Calculated properties

- Rh$_{2}$Pd (I4/mmm, #139): PET-MAD-S 1.6 (machine-learned potential) Voigt–Reuss–Hill shear modulus 108.5 GPa, Hill-averaged Young's modulus 280.2 GPa, single-crystal elastic constant C11 382.5 GPa, single-crystal elastic constant C12 116.4 GPa, single-crystal elastic constant C13 175.5 GPa, single-crystal elastic constant C33 319.2 GPa
- rhombohedral Lu$_{6}$MoO$_{12}$: PET-OMAD-S (machine-learned potential) Voigt–Reuss–Hill shear modulus 48.73 GPa, Hill-averaged Young's modulus 127.8 GPa, single-crystal elastic constant C11 186.2 GPa, single-crystal elastic constant C12 94.74 GPa, single-crystal elastic constant C13 72.18 GPa, single-crystal elastic constant C33 171.8 GPa
- Ti3VRu4 (Im-3m): DFT (r2SCAN) Voigt–Reuss–Hill shear modulus 113.8 GPa, Hill-averaged Young's modulus 294.9 GPa, maximum zone-centre vibrational frequency of the computational cell 306.2 cm^-1, formation energy referenced to the Pm$\bar{3}$m phases of VRu and TiRu 5.201 meV/atom, polycrystalline Poisson's ratio ν (Hill average) 0.295, polycrystalline longitudinal sound velocity 6.685 km s⁻¹
- magnesium metagermanate (MgGeO$_{3}$) (R32, #155): DFT (r2SCAN) Voigt–Reuss–Hill shear modulus 113.3 GPa, Hill-averaged Young's modulus 285.7 GPa, single-crystal elastic constant C11 348.9 GPa, single-crystal elastic constant C12 135.8 GPa, single-crystal elastic constant C13 107.5 GPa
- NbRh7 (Fm-3m): PET-MAD-S 1.6 (machine-learned potential) Voigt–Reuss–Hill shear modulus 130.6 GPa, Hill-averaged Young's modulus 332.8 GPa, single-crystal elastic constant C11 365.7 GPa, single-crystal elastic constant C12 185.2 GPa, single-crystal elastic constant C44 167.3 GPa, polycrystalline Poisson's ratio ν (Hill average) 0.274
- Zr$_{3}$Ge$_{2}$ (P4/mbm, #127): PET-OMat-S (machine-learned potential) Voigt–Reuss–Hill shear modulus 74.71 GPa, Hill-averaged Young's modulus 184.9 GPa, single-crystal elastic constant C11 234.0 GPa, single-crystal elastic constant C12 54.53 GPa, single-crystal elastic constant C13 76.83 GPa, single-crystal elastic constant C33 177.3 GPa
- Nb6Cu7 (R-3m): PET-MAD-S 1.6 (machine-learned potential) Voigt–Reuss–Hill shear modulus 68.20 GPa, Hill-averaged Young's modulus 179.5 GPa, single-crystal elastic constant C11 257.2 GPa, single-crystal elastic constant C12 122.8 GPa, single-crystal elastic constant C13 106.0 GPa, single-crystal elastic constant C33 275.9 GPa
- LiVRuSi (F$\bar{4}$3m, #216): PET-OMat-S (machine-learned potential) Voigt–Reuss–Hill shear modulus 89.42 GPa, Hill-averaged Young's modulus 228.2 GPa, single-crystal elastic constant C11 239.8 GPa, single-crystal elastic constant C12 135.1 GPa, single-crystal elastic constant C44 128.0 GPa, polycrystalline Poisson's ratio ν (Hill average) 0.276
- Y$_{2}$MnCo$_{2}$ (Immm, #71): MACE-MPA-0 (machine-learned potential) Voigt–Reuss–Hill shear modulus 30.87 GPa, Hill-averaged Young's modulus 82.19 GPa, polycrystalline Poisson's ratio ν (Hill average) 0.332, polycrystalline longitudinal sound velocity 4.378 km s⁻¹, shear sound speed (polycrystalline) 2.198 km s⁻¹, Debye temperature from elastic constants 278.9 K
- LiCa$_{2}$NTe (P4/mmm, #123): PET-MAD-S 1.6+D3(BJ) (machine-learned potential) Voigt–Reuss–Hill shear modulus 47.49 GPa, Hill-averaged Young's modulus 111.8 GPa, single-crystal elastic constant C11 127.5 GPa, single-crystal elastic constant C12 24.35 GPa, single-crystal elastic constant C13 31.14 GPa, single-crystal elastic constant C33 95.04 GPa